First-principles data

AgInTe2 (I-42d), (110) surface
functional: DD-RSH-CAM, as a correction to r2SCAN+rVV10
surface ionisation energy by DD-RSH-CAM: 5.55 eV
surface electron affinity by DD-RSH-CAM: 4.16 eV